DFT results

1. NbRh₂Al₃ [P4/mmm, tetragonal]: PET-OMat-S (machine-learned potential) lowest optical phonon frequency at Γ (imaginary shown as negative) 106.7 cm^-1
2. Fr₂MoOBr₅ [I4mm, tetragonal]: HSE06 lowest optical phonon frequency at Γ (imaginary shown as negative) 13.80 cm^-1
3. CaPdRhP₂ [I4̄m2, tetragonal]: PET-OMat-S (machine-learned potential) lowest optical phonon frequency at Γ (imaginary shown as negative) 53.85 cm^-1
4. ZnCd₅S₄Se₂ [Cm, monoclinic]: PET-OMat-S (machine-learned potential) lowest optical phonon frequency at Γ (imaginary shown as negative) 39.33 cm^-1
5. AgCuAl₂O₄ [P6̄m2, hexagonal]: LDA+U lowest optical phonon frequency at Γ (imaginary shown as negative) 59.39 cm^-1, average high-frequency dielectric constant 5.362, n_avg (long-wavelength limit, mean over directions) 2.316, birefringence (n_e − n_o) -0.163
6. AgGe₂SiP₄ [Fmm2, orthorhombic]: PBEsol lowest optical phonon frequency at Γ (imaginary shown as negative) 72.92 cm^-1, electron-phonon mass enhancement parameter λ 0.607, electron MFP at room temperature 5.318 nm
7. MoPd₃ [I4/mmm, tetragonal]: EAM (force field) lowest optical phonon frequency at Γ (imaginary shown as negative) 123.5 cm^-1
8. CsBi₂F₇ [Cmmm, orthorhombic], +1.5% uniaxial strain along [001]: r²SCAN lowest optical phonon frequency at Γ (imaginary shown as negative) -103.1 cm^-1
9. SrZnGa [Imm2, orthorhombic]: PBEsol lowest optical phonon frequency at Γ (imaginary shown as negative) 59.74 cm^-1, electron-phonon mass enhancement parameter λ 0.448, electron MFP at room temperature 5.445 nm
10. La₃Y₃Bi₃Te₂Se [Cm, monoclinic], at 1 GPa: PBEsol lowest optical phonon frequency at Γ (imaginary shown as negative) 47.58 cm^-1
11. PtCu3Ag2 [P-3m1]: r²SCAN (remark: doubtful) lowest optical phonon frequency at Γ (imaginary shown as negative) 42.11 cm^-1
12. B3 ZnO, -1.6% uniaxial strain along [110]: optB86b-vdW lowest optical phonon frequency at Γ (imaginary shown as negative) 376.0 cm^-1